According to r2SCAN, the 99Ru Mössbauer effect in Fe-Ru compound Fe3Ru (Pmmn, #59) has a δ(Ru) relative to metallic Ru of -0.05 mm/s, a quadrupolar coupling constant at the Ru nucleus of -0.19 mm/s, a principal EFG component V_zz at the Ru site of -2.40 ×10²¹ V/m² and a (V_xx − V_yy)/V_zz at the Ru site of 0.47. At the r2SCAN level, the 99Ru Mössbauer effect in strontium ruthenium rhodium germanide (SrRuRhGe2) (I-4m2, #119) shows a δ(Ru) relative to metallic Ru of -0.50 mm/s, a quadrupolar coupling constant at the Ru nucleus of 0.14 mm/s, a principal EFG component V_zz at the Ru site of 1.76 ×10²¹ V/m² and a (V_xx − V_yy)/V_zz at the Ru site of 0.00.